Calculated properties

Sc2Ir3Zn intermetallic in P-3m1
functional: DFT (r2SCAN)
G: 78.7 GPa
elastic modulus: 207 GPa
lateral contraction ratio ν: 0.32
ρ: 13.1 g cm⁻³
bulk modulus (K): 190 GPa
universal elastic anisotropy (A_U): 0.26

Hf2PdN (hafnium palladium nitride) in Cmcm
functional: DFT (r2SCAN)
G: 72.9 GPa
elastic modulus: 195 GPa
lateral contraction ratio ν: 0.34
ρ: 13.3 g cm⁻³
bulk modulus (K): 199 GPa
universal elastic anisotropy (A_U): 0.40